Al2 Cu1 Pd3 (P4/mmm, no. 123) by r2SCAN => distance between the nearest palladium and aluminum atoms 2.57 Å, distance between the nearest palladium and copper atoms 2.63 Å
Co1 Ga1 Ru1 Ta1 (F-43m, no. 216) by r2SCAN => distance between the nearest cobalt and gallium atoms 2.62 Å, distance between the nearest tantalum and ruthenium atoms 2.62 Å
Ca2PdPt3Ga4 (P-4m2) by r2SCAN => distance between the nearest platinum and gallium atoms 2.48 Å, distance between the nearest palladium and gallium atoms 2.52 Å, distance between the nearest calcium and platinum atoms 3.19 Å
Al3 C3 Hf2 V4 (C2/c, no. 15) by r2SCAN => distance between the nearest vanadium and carbon atoms 1.99 Å, distance between the nearest hafnium and carbon atoms 2.29 Å, nearest-neighbour spacing d(Al–Al) 2.62 Å
Li2CaUSe4 (P2/m) by r2SCAN => distance between the nearest lithium and selenium atoms 2.79 Å, distance between the nearest uranium and selenium atoms 2.79 Å, distance between the nearest calcium and selenium atoms 2.92 Å
Br3 Ca3 P1 (I4_132, no. 214) by r2SCAN+rVV10 => distance between the nearest calcium and phosphorus atoms 2.82 Å, distance between the nearest calcium and bromine atoms 2.96 Å
Ca3AtO6 (R-3) by r2SCAN => distance between the nearest astatine and oxygen atoms 2.09 Å, distance between the nearest calcium and oxygen atoms 2.30 Å
Co1 Rh5 (Pmmm, no. 47) by r2SCAN => nearest-neighbour spacing d(Rh–Rh) 2.56 Å, distance between the nearest cobalt and rhodium atoms 2.63 Å
Al4 Ba1 Eu1 O8 (Imm2, no. 44) by r2SCAN => distance between the nearest aluminum and oxygen atoms 1.75 Å, distance between the nearest europium and oxygen atoms 2.54 Å, distance between the nearest barium and oxygen atoms 2.79 Å
Mg1 Se8 Ti4 (R-3m, no. 166) by r2SCAN => distance between the nearest titanium and selenium atoms 2.56 Å, distance between the nearest magnesium and selenium atoms 2.69 Å
C2 Nb5 (C2/c, no. 15) by r2SCAN => distance between the nearest niobium and carbon atoms 2.17 Å
RaFeO2Br (Cmcm) by r2SCAN+U => distance between the nearest iron and oxygen atoms 1.95 Å, distance between the nearest iron and bromine atoms 2.77 Å, distance between the nearest radium and oxygen atoms 2.77 Å
Au2 Ga3 Mg3 Pd1 (P-62m, no. 189) by r2SCAN => distance between the nearest palladium and gallium atoms 2.61 Å, distance between the nearest gold and gallium atoms 2.70 Å, distance between the nearest magnesium and palladium atoms 2.81 Å
Ni6 Pt5 V1 (Immm, no. 71) by r2SCAN => distance between the nearest nickel and platinum atoms 2.53 Å, distance between the nearest vanadium and nickel atoms 2.59 Å
Ca2 O6 Ta1 Ti1 (C2/m, no. 12) by r2SCAN+U => distance between the nearest tantalum and oxygen atoms 1.98 Å, distance between the nearest titanium and oxygen atoms 2.00 Å, distance between the nearest calcium and oxygen atoms 2.34 Å
Ce1 K2 O12 W3 (R-3m, no. 166) by r2SCAN => distance between the nearest tungsten and oxygen atoms 1.89 Å, distance between the nearest cerium and oxygen atoms 2.24 Å, distance between the nearest potassium and oxygen atoms 2.78 Å
O4 Pa1 Rb3 (P2/c, no. 13) by r2SCAN => distance between the nearest protactinium and oxygen atoms 2.09 Å, distance between the nearest rubidium and oxygen atoms 2.71 Å
F3 In1 Sn1 (Cm, no. 8) by r2SCAN+rVV10 => distance between the nearest tin and fluorine atoms 2.06 Å, distance between the nearest indium and fluorine atoms 2.28 Å
Hg1 I4 Na4 (I4/m, no. 87) by r2SCAN+rVV10 => distance between the nearest sodium and iodine atoms 3.09 Å, distance between the nearest sodium and mercury atoms 3.47 Å
Ga2GeS (I-42d) by r2SCAN => distance between the nearest gallium and germanium atoms 2.41 Å, distance between the nearest gallium and sulfur atoms 2.45 Å
Ir3 Mg1 Sc2 (Cmmm, no. 65) by r2SCAN => distance between the nearest scandium and iridium atoms 2.71 Å, distance between the nearest magnesium and iridium atoms 2.75 Å
Y3AuO6 (P-1) by r2SCAN => distance between the nearest gold and oxygen atoms 2.00 Å, distance between the nearest yttrium and oxygen atoms 2.21 Å
C18 Ru12 Th11 (I-43m, no. 217) by r2SCAN => nearest-neighbour spacing d(C–C) 1.41 Å, distance between the nearest ruthenium and carbon atoms 1.96 Å, distance between the nearest thorium and carbon atoms 2.63 Å, distance between the nearest thorium and ruthenium atoms 3.08 Å
F6 Tl1 Zn1 (R-3, no. 148) by r2SCAN => distance between the nearest zinc and fluorine atoms 1.93 Å, distance between the nearest thallium and fluorine atoms 2.15 Å
Br6 Co2 Cu1 (C2/c, no. 15) by r2SCAN+U+rVV10 => distance between the nearest copper and bromine atoms 2.38 Å, distance between the nearest cobalt and bromine atoms 2.41 Å
Na3Mn2Cl8 (C2/m) by r2SCAN+U+rVV10 => distance between the nearest manganese and chlorine atoms 2.34 Å, distance between the nearest sodium and chlorine atoms 2.68 Å
Pd2 Sr3 Zn4 (C2/m, no. 12) by r2SCAN => distance between the nearest palladium and zinc atoms 2.57 Å, nearest-neighbour spacing d(Zn–Zn) 2.57 Å, distance between the nearest strontium and zinc atoms 3.23 Å
Br8 Cs1 Hg2 Mn1 (P-1, no. 2) by r2SCAN+U+rVV10 => distance between the nearest manganese and bromine atoms 2.42 Å, distance between the nearest mercury and bromine atoms 2.57 Å, distance between the nearest cesium and bromine atoms 3.74 Å
Ba2 Eu1 O6 Po1 (C2/m, no. 12) by r2SCAN => distance between the nearest polonium and oxygen atoms 2.11 Å, distance between the nearest europium and oxygen atoms 2.27 Å, distance between the nearest barium and oxygen atoms 2.67 Å
Rb2NpPuSe4 (P2/m) by r2SCAN+rVV10 => distance between the nearest neptunium and selenium atoms 2.95 Å, distance between the nearest plutonium and selenium atoms 2.95 Å, distance between the nearest rubidium and selenium atoms 3.43 Å
Ca3 F2 O12 Ta4 (R-3m, no. 166) by r2SCAN => distance between the nearest tantalum and oxygen atoms 1.97 Å, distance between the nearest calcium and fluorine atoms 2.20 Å
Ga4 Ni1 Ru2 Sc1 (R-3m, no. 166) by r2SCAN => distance between the nearest nickel and gallium atoms 2.48 Å, distance between the nearest ruthenium and gallium atoms 2.53 Å, distance between the nearest scandium and gallium atoms 2.77 Å